Compound; Symmetry; Method; Result
trigonal AgIn2Ni; No. 156; PET-OMAD-S (machine-learned potential); "unit cell volume 74.16 Å³; number of atoms in the cell 4; volume per atom 18.54 Å³"
TaMo6; R-3m; PET-MAD-S 1.6 (machine-learned potential); unit cell volume (hexagonal axes, 21 atoms) 336.6 Å³
Sc3TlO; Pm-3m; MS1; "unit cell volume 88.79 Å³; number of formula units Z 1; volume per atom 17.76 Å³"
rhombohedral CsI6Np; No. 166; r²SCAN+U; "unit cell volume (hexagonal axes) 1171 Å³; number of formula units Z 3"